According to DFT (r2SCAN), a Pb4SnS5(100) slab (I4/m) (9.3-Å-thick slab) (remark: doubtful: the cells may differ in a second way, such as a distortion that only some of them made, so their differences needn't come from the stated change) has a surface energy of 0.29 J/m².